BiSbSTe2 (Cm) by rVV10 (remark: doubtful: the gap is so narrow that the bands may be inverted) => hole mass (harmonic mean over directions) 0.192 m_e
CaLiBi (P4/nmm, no. 129) by LAK => hole mass (harmonic mean over directions) 0.161 m_e
Ag2PAsO6 (P-1, no. 2) by TASK (remark: doubtful) => hole mass (harmonic mean over directions) 2.764 m_e
InPO4 (C2221, no. 20) by N12 (remark: doubtful: it relaxed to a cell whose proportions differ from the given one's by over 8%) => hole mass (harmonic mean over directions) 6.725 m_e, energy relative to the I41/amd structure 4.28 meV/atom
MgGe2S2Se (Immm, no. 71) by GGA-PBEsol => hole mass (harmonic mean over directions) 0.136 m_e
C4H7I2NS2 (Cc, no. 9) by mBJ => hole mass (harmonic mean over directions) 6.475 m_e
4H-GeC, -3% uniaxial strain along [0001] by LMBJ => hole mass (harmonic mean over directions) 0.421 m_e
LaLuV2O8 (I-4m2, no. 119) by GGA-PBEsol (remark: doubtful) => hole mass (harmonic mean over directions) 1.575 m_e
MgP4O8 (P-1, no. 2) by GGA-PBEsol (remark: doubtful) => hole mass (harmonic mean over directions) 1.778 m_e
alpha-AgGaO2 (R-3m), +1.5% biaxial strain in the (0001) plane by r²SCAN => hole mass (harmonic mean over directions) 0.866 m_e, energy relative to the unstrained cell 5.078 meV/atom, mean in-plane stress, positive in tension 4.612 GPa
RbLiMoO4 (P31c, no. 159), +1% biaxial strain in the (0001) plane, other dimensions held by GGA-PBEsol (remark: doubtful) => hole mass (harmonic mean over directions) 3.762 m_e
CoRhAs2P2 (Pc, no. 7) by r²SCAN => hole mass (harmonic mean over directions) 0.299 m_e, median energy of the optical transitions 2.961 eV, energy of mixing from RhAsP and CoAsP in the P21/c structure 22.60 meV/atom
CaLiP (P63/mmc) by PBEsol+SOC => hole mass (harmonic mean over directions) 0.251 m_e
CH3Br (P21/c, no. 14), on the lattice of CH3Cl by PBEsol+D3(BJ) (remark: doubtful) => hole mass (harmonic mean over directions) 2.592 m_e
ZrSn2S5Se (Cm, no. 8) by rVV10 (remark: doubtful: the gap is so narrow that the bands may be inverted) => hole mass (harmonic mean over directions) 0.524 m_e
In2CF2 (R-3m) by TASK (remark: doubtful) => hole mass (harmonic mean over directions) 0.220 m_e